Formula & Space group & System & Theory & Remark & Formation energy [eV per atom] \\
\hline
Nb$_2$S$_3$Se & P3m1 & - & r2SCAN+rVV10 & - & -1.17 \\
Co$_2$IrNi$_3$ & C2/m & - & r²SCAN & - & 0.03 \\
SnZn4Te2Se3 & Cm & - & PET-OMAD-S (machine-learned potential) & - & -0.44 \\
NiSb$_2$Se$_4$ & C2/m & - & r2SCAN+rVV10 & - & -0.30 \\
AlAs$_6$Ga$_6$Sb & R3m & - & BEEF-vdW & doubtful: it includes the strain energy of another functional's geometry & -0.31 \\
Al$_2$CuRu & P4/mmm & - & PET-OMat-S (machine-learned potential) & - & -0.52 \\
Co$_2$NiO$_6$Sr & Cmcm & - & r2SCAN+U & - & -1.58 \\
AlLaPd$_2$Zn & P4/nmm & - & r²SCAN & - & -0.79 \\
CsRbAu2I2F4 & Cm & - & GGA-PBEsol & - & -1.42 \\
CaHfSe$_3$ & P$\bar{1}$ & - & optPBE-vdW & - & -1.53 \\
TiV$_4$W & C2/m & - & r²SCAN & - & -0.02 \\
Mo$_2$NiPt & P2/m & m/n superlattice, m = 4, n = 4 & SevenNet-0 (machine-learned potential) & - & -0.23 \\